We ran DD-RSH-CAM on Mg substituting for Ga in orthorhombic Ga5 P3 Se3 [Pmm2] (2g (0, 0.34, 0.01)) (remark: further charges may be stable) and found that its (+/0) charge transition level above the VBM is 0.22 eV, its (+/0) charge transition level below the CBM is 1.58 eV, its (0/-) charge transition level above the VBM is 0.55 eV and its (0/-) charge transition level below the CBM is 1.25 eV. We ran r²SCAN with HSE06 band edges on Pr substituting for Ba in monoclinic Ba1 N10 Si7 [Pc] (remark: 4f levels left out) and found that its (+/0) charge transition level above the VBM is 3.92 eV, its (+/0) charge transition level below the CBM is 1.36 eV, its (0/-) charge transition level above the VBM is 4.54 eV, its (0/-) charge transition level below the CBM is 0.73 eV, its (-/2-) charge transition level above the VBM is 4.65 eV and its (-/2-) charge transition level below the CBM is 0.63 eV. When Rh substituting for Mo in 2H-molybdenum disulphide is calculated with r²SCAN+rVV10 with HSE06 band edges, the (+/0) charge transition level above the VBM is 0.35 eV, the (+/0) charge transition level below the CBM is 1.13 eV, the (0/-) charge transition level above the VBM is 0.77 eV, the (0/-) charge transition level below the CBM is 0.71 eV, the (-/2-) charge transition level above the VBM is 1.41 eV and the (-/2-) charge transition level below the CBM is 0.07 eV. We ran HSE06 on Sn on In's site in Y2ScInS6 [R3] (remark: further charges may be stable) and found that its (+/-) charge transition level above the VBM is 1.74 eV and its (+/-) charge transition level below the CBM is 0.90 eV. When H in an interstitial position in monoclinic palladium diselenide [P21/c] is calculated with HSE06, the (+/-) charge transition level above the VBM is 0.65 eV and the (+/-) charge transition level below the CBM is 0.39 eV. When Ta on Hf's site in HfO2 [Pca21] is calculated with PBE0 (remark: some electrons of Ta_Hf(-4) may be the host's own; some electrons of Ta_Hf(-5) may be the host's own; Ta_Hf(-5) may not be converged), the (4-/5-) charge transition level above the VBM is 6.12 eV. When Si on Al's site in CuAlBr4 [P-42c] is calculated with HSE06, the (+/0) charge transition level above the VBM is 2.31 eV, the (+/0) charge transition level below the CBM is 1.68 eV, the (0/-) charge transition level above the VBM is 2.33 eV and the (0/-) charge transition level below the CBM is 1.65 eV. When interstitial Sn in SrSnO3 [Cmcm] is calculated with HSE06 (remark: further charges may be stable), the (4+/2+) charge transition level above the VBM is 1.78 eV, the (4+/2+) charge transition level below the CBM is 2.35 eV, the (2+/0) charge transition level above the VBM is 3.92 eV and the (2+/0) charge transition level below the CBM is 0.21 eV. We ran HSE06 on interstitial H in CuScSb2S5 [Cmc21] and found that its (+/-) charge transition level above the VBM is 1.01 eV and its (+/-) charge transition level below the CBM is 0.56 eV. When a vacancy on the O sublattice in orthorhombic barium metaniobate [Pbam] (4g (0.09, 0.35, 0)) is calculated with HSE06 (remark: further charges may be stable), the (2+/+) charge transition level above the VBM is 3.62 eV and the (2+/+) charge transition level below the CBM is 0.46 eV. When Se substituting for P in orthorhombic Fe2 Mo1 P12 [Pbcn] (8d site (0.09, 0.44, 0.36)) is calculated with r²SCAN with HSE06 band edges (remark: further charges may be stable), the (+/0) charge transition level above the VBM is 0.62 eV and the (+/0) charge transition level below the CBM is 0.02 eV. When Nb substituting for Zr in hexagonal K2 O9 Si3 Zr1 [P63/m] is calculated with HSE06, the (+/0) charge transition level above the VBM is 4.11 eV, the (+/0) charge transition level below the CBM is 2.57 eV, the (0/-) charge transition level above the VBM is 5.52 eV and the (0/-) charge transition level below the CBM is 1.16 eV. When Si substituting for Ga in tetragonal ordered AgIn0.5Ga0.5Te2 [I-4] is calculated with HSE06, the (+/0) charge transition level above the VBM is 1.13 eV and the (+/0) charge transition level below the CBM is 0.00 eV. We ran DD-RSH-CAM on N substituting for Se in monoclinic Cu2 Ge1 Hg1 S3 Se1 [Cm] and found that its (0/-) charge transition level above the VBM is 0.87 eV and its (0/-) charge transition level below the CBM is 0.39 eV. We ran r²SCAN with HSE06 band edges on a Mg-on-La antisite defect in orthorhombic La1 Mg2 N4 Nb1 [Pmn21] (remark: further charges may be stable) and found that its (0/-) charge transition level above the VBM is 0.35 eV and its (0/-) charge transition level below the CBM is 3.15 eV. When S vacancy in IrPS [P213] is calculated with DD-RSH-CAM, the (2+/+) charge transition level above the VBM is 0.66 eV, the (2+/+) charge transition level below the CBM is 1.86 eV, the (+/0) charge transition level above the VBM is 0.80 eV, the (+/0) charge transition level below the CBM is 1.72 eV, the (0/-) charge transition level above the VBM is 2.00 eV and the (0/-) charge transition level below the CBM is 0.52 eV. We ran HSE06 on Ga substituting for Y in melt-quenched amorphous Y0.4O0.6 (site-to-site average) (remark: this method failed its lab check; a learned potential made the glass; the carrier often lies away from the defect) and found that its (+/0) charge transition level above the VBM is 0.92 eV and its (+/0) charge transition level below the CBM is 4.28 eV. When H in an interstitial position in monoclinic Al2 O7 Si2 [C2/c] is calculated with DD-RSH-CAM, the (+/-) charge transition level above the VBM is 6.94 eV and the (+/-) charge transition level below the CBM is 2.75 eV. When a vacancy on the Rb sublattice in orthorhombic As4 Mg5 Rb2 [Cmcm] is calculated with r²SCAN+rVV10 with HSE06 band edges (remark: further charges may be stable), the (0/-) charge transition level above the VBM is 0.27 eV and the (0/-) charge transition level below the CBM is 1.83 eV. When C substituting for N neighboring H in an interstitial position in orthorhombic disilicon dinitride oxide [Cmc21] is calculated with r2SCAN (remark: C_N–H_i(-2) is lower with its parts further apart), the (0/2-) charge transition level above the VBM is 4.80 eV. When Pr substituting for In in monoclinic In2 Mo1 O10 Te2 [P21/c] (4e site (0.03, 0.21, 0.19)) is calculated with DD-RSH-CAM (remark: 4f levels left out), the (2+/0) charge transition level above the VBM is 1.82 eV and the (2+/0) charge transition level below the CBM is 2.97 eV. We ran HSE06 on Cl on O's site in SnGe3O8 [Immm] (site 4j at 0.5 0 0.31) (remark: further charges may be stable) and found that its (+/0) charge transition level above the VBM is 3.28 eV and its (+/0) charge transition level below the CBM is 0.02 eV. When N vacancy in 4H-AlN [P63mc] (site 2a at 0 0 0.31) is calculated with r²SCAN with HSE06 band edges, the (0/-) charge transition level above the VBM is 4.82 eV and the (0/-) charge transition level below the CBM is 0.49 eV. We ran r²SCAN with HSE06 band edges on Li on Sr's site in Sr3Al3Ge2SbO14 [P321] (remark: further charges may be stable) and found that its (0/-) charge transition level above the VBM is 1.71 eV and its (0/-) charge transition level below the CBM is 3.76 eV. When W substituting for vanadium in monoclinic strontium metavanadate [C2/m] is calculated with HSE06 (remark: further charges may be stable; The perfect crystal gains by a distortion that a defect or a carrier set off in another calculation, so it is probably unstable at 0 K, and these numbers are for the undistorted form), the (+/0) charge transition level above the VBM is 2.79 eV and the (+/0) charge transition level below the CBM is 1.21 eV. We ran HSE06 on H in an interstitial position in monoclinic Ga2 S2 Te1 [Cc] and found that its (+/-) charge transition level above the VBM is 1.66 eV and its (+/-) charge transition level below the CBM is 0.87 eV. We ran HSE06 on F substituting for Se in hexagonal gallium selenide [P-6m2] (2g (0, 0, 0.35)) and found that its (+/0) charge transition level above the VBM is 0.85 eV, its (+/0) charge transition level below the CBM is 0.99 eV, its (0/-) charge transition level above the VBM is 0.91 eV and its (0/-) charge transition level below the CBM is 0.93 eV. When Mg vacancy in MgCd7Te8 [F-43m] is calculated with HSE06 (remark: further charges may be stable), the (0/2-) charge transition level above the VBM is 0.57 eV and the (0/2-) charge transition level below the CBM is 1.19 eV. When a Si-on-C antisite defect neighboring a C interstitial in 4H-silicon carbide is calculated with HSE06 (remark: at or just beyond a band edge in HSE06), the (0/2-) charge transition level above the VBM is 3.20 eV and the (0/2-) charge transition level below the CBM is -0.06 eV. When a vacancy on the O sublattice in alpha-quartz silica is calculated with PBE0, the (2+/0) charge transition level above the VBM is 2.85 eV and the (0/-) charge transition level above the VBM is 8.15 eV. We ran r²SCAN with HSE06 band edges on Br on Se's site in BiIrSe [P213] (remark: further charges may be stable) and found that its (+/0) charge transition level above the VBM is 1.17 eV and its (+/0) charge transition level below the CBM is 0.01 eV. When Y substituting for La in melt-quenched amorphous La0.4O0.6 (site-to-site average) is calculated with HSE06 (remark: this method failed its lab check; a learned potential made the glass), the (+/0) charge transition level above the VBM is 0.65 eV and the (+/0) charge transition level below the CBM is 4.11 eV.